Calculations on face-centered cubic Au(111) on top of pyrochlore-type La2Zr2O7(110) with r2SCAN+rVV10 (remark: this method failed a lab check: work of separation) yield a work of separation of 0.62 J/m². Calculations on Ag3B6O10I (space group Pnma) with r2SCAN meta-GGA yield an electron mass (along a) of 0.58 m_e, an electron mass (along b) of 0.77 m_e and an electron mass (along c) of 0.80 m_e. Calculations on Li on Hg's site in CsLiHgS2 (space group Cmme) with HSE06 hybrid DFT yield a transition level above valence band (+1/-1) of 1.23 eV and a transition level below conduction band (+1/-1) of 2.26 eV. Calculations on r-boron monosulfide with r2SCAN+D3(BJ) yield a volume of 13.5 Å³/atom. With r2SCAN meta-GGA, we obtain for Ti6AgSn (space group P-6m2) an electrons per atom (filled shells, Ti 3d) of 3.0, a band centre from the Fermi level (filled shells, Ti 3d) of -1.26 eV, an electrons per atom (filled shells, Ag 4d) of 9.7, a band centre from the Fermi level (filled shells, Ag 4d) of -5.27 eV, an electrons per atom (filled shells, Sn 5s) of 1.4 and a band centre from the Fermi level (filled shells, Sn 5s) of -8.31 eV. Calculations on Y2SbS (space group Pnma) with DFT (PBEsol) yield a bulk modulus of 77 GPa. With DD-RSH-CAM, we obtain for a N vacancy in Zn2TaN3 (space group Cmc2_1) (site multiplicity 8, Wyckoff letter b, coordinates 0.16, 0.17, 0.38) a transition level above valence band (0/-1) of 3.39 eV, a transition level below conduction band (0/-1) of 0.66 eV, a transition level above valence band (-1/-2) of 3.73 eV and a transition level below conduction band (-1/-2) of 0.32 eV. Calculations on AgInBi (space group Immm) with r2SCAN+rVV10 yield a unscreened plasma energy of free electrons of 6.79 eV, a least unscreened plasma energy over polarisations of 5.85 eV, a lowest plasmon of 10.79 eV, a plasmonic quality −ε1/ε2 at 633 nm of 0.91, a sunlight absorbed by an opaque piece of 23 % and a daylight through a 10 nm film of 16 %. With r2SCAN meta-GGA, we obtain for Ir-193 Mossbauer data on Ta2NiIr (space group I4/mmm) an isomer shift against Ir metal (Ir) of 1.46 mm/s. With PBEsol+DMFT, we obtain for VIrGe (space group F-43m) (constrained to the VCoGe lattice) a calculated band gap of 0.20 eV. Calculations on Sr4ZnN3 (space group P2/m) (without spin polarization) with r2SCAN meta-GGA yield a volume of 23.6 Å³/atom. Calculations on La3ZnSi2 (space group Pnma) with r2SCAN meta-GGA yield a plasma frequency of 1.28 eV, a rms Fermi velocity of 1.86 ×10⁵ m/s, a resistivity times mean free path of 63.0 ×10⁻¹⁶ Ω m², a lowest plasma frequency of 0.88 eV, a highest plasma frequency of 1.44 eV and a resistivity times mean free path along best axis of 48.5 ×10⁻¹⁶ Ω m². With r2SCAN meta-GGA, we obtain for Ca6PdPt2 (space group Immm) a states at the Fermi level of 0.26 per eV per atom. With r2SCAN meta-GGA, we obtain for Y2TaPt9 (space group P4/mmm) a resistivity times mean free path along worst axis of 26.5 ×10⁻¹⁶ Ω m². With r2SCAN meta-GGA, we obtain for CuZnV2O7 (space group C2) a vibrational free energy (50 K) of 71 meV/atom, a vibrational free energy (100 K) of 69 meV/atom, a vibrational free energy (200 K) of 59 meV/atom, a vibrational free energy (298 K) of 41 meV/atom, a vibrational free energy (600 K) of -48 meV/atom and a vibrational free energy (1000 K) of -221 meV/atom. With r2SCAN+rVV10, we obtain for Cu4ZrTe4 (space group I-42m) an electron effective mass of 0.82 m_e. With rMS-RPBEl, we obtain for Ga3Te4 (space group C2/m) a density of states within about 0.2 eV of the Fermi level of 0.241 states/eV per atom. Calculations on Ni2PtP (space group Cmcm) with r2SCAN meta-GGA yield an elastic constant (C44) of 55.3 GPa, an elastic constant (C55) of 95.4 GPa and an elastic constant (C66) of 83.7 GPa. With r2SCAN meta-GGA, we obtain for La2RhSi (space group Amm2) a plasma frequency of 2.92 eV, a rms Fermi velocity of 2.79 ×10⁵ m/s, a resistivity times mean free path of 17.4 ×10⁻¹⁶ Ω m², a lowest plasma frequency of 2.10 eV, a highest plasma frequency of 3.31 eV and a resistivity times mean free path along best axis of 13.8 ×10⁻¹⁶ Ω m². Calculations on hexagonal WN(0001) on top of thortveitite-type In2Si2O7(110) with r2SCAN+rVV10 (remark: this method failed a lab check: work of separation) yield a work of separation of 2.32 J/m². Calculations on Ca2AmNbO6 (space group Pc) with r2SCAN meta-GGA yield an energy above hull of 22 meV/atom, a cohesive energy of 6.21 eV/atom, a density of 6.37 g/cm³ and a formation energy with spin-orbit coupling of -3.230 eV/atom. Calculations on Y2RuInC (space group P4/mmm) with r2SCAN meta-GGA yield an elastic constant (C11) of 199 GPa, an elastic constant (C12) of 26.8 GPa, an elastic constant (C13) of 72.2 GPa, an elastic constant (C33) of 328 GPa, an elastic constant (C44) of 56.2 GPa and an elastic constant (C66) of 25.9 GPa. Calculations on a hexagonal WC(10-11)/orthorhombic MgB4(100) stack with r2SCAN+rVV10 with HSE06 band edges (remark: this method failed a lab check: a barrier's change between two metals on one substrate) yield an electron barrier of 0.75 eV and a hole barrier of -0.08 eV. Calculations on Fd-3m TiW(100) [bcc (100)] on Cmc21 Mg2PN3(100) with r2SCAN+rVV10 yield a shortest distance across of 2.05 Å and an interface dipole of 2.18 eV. Calculations on MgZr2O5 (space group Cmcm) with r2SCAN meta-GGA yield a density of 4.42 g/cm³, an energy above competing phases of 56 meV/atom and a cohesive energy of 6.90 eV/atom. Calculations on ordered SrIr2Sn0.5Ge1.5 (space group P-4m2) with r2SCAN meta-GGA yield a volume of 19.6 Å³/atom. Calculations on AgP3O9 (space group C222_1) with r2SCAN meta-GGA yield an energy above hull of 70 meV/atom, a cohesive energy of 4.72 eV/atom and a density of 3.60 g/cm³. With DFT-LDA, we obtain for InAlO3 (space group P6_3/mmc) a calculated band gap of 2.53 eV. With r2SCAN+SOC, we obtain for C32H28Br2N8O2 (space group P-1) a valence spin splitting of 0.00 meV, a valence spin splitting coefficient α of 0.00 eV Å, a conduction spin splitting of 0.00 meV and a conduction spin splitting coefficient α of 0.00 eV Å. Calculations on Hf2NiRh (space group P4/mmm) with DFT-LDA (remark: doubtful) yield a mean Fermi velocity of 4.207 10⁵ m/s. With r2SCAN meta-GGA, we obtain for Y2ScCu3 (space group P4/mmm) a volume of 19.4 Å³/atom. With PET-OMAD-S (machine-learned potential), we obtain for Zr3Pt2NiGe3 (space group P3m1) (biaxial ε∥ = +0.5%, (11-20) plane) a volume of 18.5 Å³/atom.